r²SCAN predicts that SrAl(PO$_4$)$_2$ (No. 164) (remark: has imaginary modes; may be too low, without LO-TO splitting) has a largest phonon frequency in the Brillouin zone of 1127 cm⁻¹.
r2SCAN+U predicts that Bi5Fe2O12 (C2/m) (remark: may be too low, without LO-TO splitting) has a largest phonon frequency in the Brillouin zone of 588 cm⁻¹.
r2SCAN+rVV10 gives Ba$_2$Sr$_2$P$_2$O (No. 139) a largest phonon frequency in the Brillouin zone of 444 cm⁻¹, a frequency of the uppermost LO branch as q → 0 of 387 cm⁻¹, an average phonon frequency of 152 cm⁻¹, a first-moment Debye temperature of 292 K, a largest phonon band gap of 67 cm⁻¹ and an energy of zero-point lattice vibrations of 28.3 meV/atom.
r2SCAN+rVV10 gives Hg$_2$SnSe$_4$ (No. 82) a largest phonon frequency in the Brillouin zone of 248 cm⁻¹, a frequency of the uppermost LO branch as q → 0 of 246 cm⁻¹, an average phonon frequency of 118 cm⁻¹, a first-moment Debye temperature of 225 K, a largest phonon band gap of 39 cm⁻¹ and an energy of zero-point lattice vibrations of 21.9 meV/atom.